When Cu$_2$HfO$_4$ in I4$_1$/a, #88 (temperature: 300) is calculated with Boltzmann equation in PET-OMat, on a structure that the potential relaxed and DFT didn't (remark: without scattering by spins), the lattice thermal conductivity along the b axis at room temperature from the Boltzmann transport equation with a machine-learning potential is 9.47 W/m·K and the lattice thermal conductivity κ$_L$ in the c direction at room temperature from the phonon BTE with a machine learning interatomic potential is 7.32 W/m·K.